DFT results

r2SCAN gives monoclinic TlMnCrS3 (No. 11) a me* of 1.20 mₑ.
r2SCAN + SOC predicts that holes in C16H20FeN14S2 (P-1) (remark: The holes are so heavy that they may hop rather than move in bands, which the calculation assumes) has a Seebeck coefficient S at room temperature and doping concentration 1e+18 cm⁻³ of 743 μV K⁻¹, a Seebeck coefficient S at room temperature and doping concentration 1e+19 cm⁻³ of 544 μV K⁻¹, a Seebeck coefficient S at room temperature and doping concentration 1e+20 cm⁻³ of 345 μV K⁻¹ and a Seebeck coefficient S at room temperature and doping concentration 1e+21 cm⁻³ of 140 μV K⁻¹.
MACE-MPA-0 (machine-learned potential) predicts that orthorhombic Sc2CoAs (No. 38) has a formation energy per atom of -0.80 eV/atom.
r2SCAN+rVV10 gives rhombohedral CeEuP2 (No. 166) a Ce 5d projected DOS at the Fermi level (states/eV per Ce atom) of 0.14, a Ce 4f projected DOS at the Fermi level (states/eV per Ce atom) of 2.94, a Eu 5d projected DOS at the Fermi level (states/eV per Eu atom) of 0.12, a Eu 4f projected DOS at the Fermi level (states/eV per Eu atom) of 3.56 and a P 3p projected DOS at the Fermi level (states/eV per P atom) of 0.076.
HISS predicts that Ca4TaNbN6 (C2) has a lowest zone-centre optic mode frequency (negative when imaginary) of 87.83 cm-1.
r2SCAN gives Y12MgCo5 (Immm) an yttrium 4d occupation number per atom of 2.1, a band center ε_4d − EF of occupied Y states of -1.37 eV, a cobalt 3d occupation number per atom of 7.9 and a band center ε_3d − EF of occupied Co states of -1.91 eV.
r2SCAN+rVV10 predicts that NiCd2In (P63/mmc) has an incompressibility of 93 GPa.
r2SCAN+rVV10 with HSE06 band edges gives Pnma CaZrO3(010) on I-42d MgSiAs2(100) a VBM of the film relative to the substrate of -3.17 eV and a CBM of the film relative to the substrate of 0.705 eV.
r2SCAN gives trigonal AcAlIO6 (No. 149) a DOS at EF of 0.085 per eV per atom.
r2SCAN+U predicts that MgVAs2O7 (P21/c) has a vanadium 3d occupation number per atom of 3.0, a normalized first moment of the occupied V 3d projected density of states about the VBM of -3.14 eV, an arsenic 4s occupation number per atom of 1.0, a normalized first moment of the occupied As 4s projected density of states about the VBM of -8.09 eV, an arsenic 4p occupation number per atom of 1.4 and a normalized first moment of the occupied As 4p projected density of states about the VBM of -5.35 eV.
r2SCAN predicts that hexagonal ScZn3 (No. 194) has an abs. cross section per particle volume (small sphere in water, 400–700 nm) of 20 μm²/μm³ and an abs. cross section per particle volume (small sphere in water, 700–1350 nm) of 4.3 μm²/μm³.
r2SCAN predicts that cubic Lu2MoN4 (No. 227) (spin-restricted) has a formation energy per atom of -1.26 eV/atom.
r2SCAN+rVV10 predicts that La3NTe3 (C2/m) has an atomic volume of 31.5 Å3/atom.
PET-OMAD-S (machine-learned potential) predicts that orthorhombic Ca4Au4AsP3 (No. 42) has a formation energy per atom of -0.88 eV/atom.
r2SCAN+rVV10 predicts that monoclinic Cs3AuTe (No. 11) has an average Bader volume per Cs atom of 41.9 Å³, an average Bader volume per Au atom of 39.0 Å³ and an average Bader volume per Te atom of 62.4 Å³.
r2SCANh predicts that cubic CuAg3Br4 (No. 215) has a theoretical Eg of 1.71 eV.